Simulation summary

orthorhombic Cs$_{2}$LiPO$_{4}$ in Pnma; DFT-r2SCAN; unit cell volume (Z = 4) 577.3 Å³; volume per atom 18.04 Å³
monoclinic Sr$_{2}$Sn$_{3}$O$_{8}$ in C2/m; DFT-r2SCAN; volume of the unit cell (26 atoms) 388.5 Å³
orthorhombic FeAsO$_{4}$ in Cmcm; r2SCAN+U; unit cell volume (24 atoms) 280.3 Å³
monoclinic Bi$_{3}$SbTe$_{6}$ in Cm; rev-vdW-DF2; cell volume (20 atoms) 684.2 Å³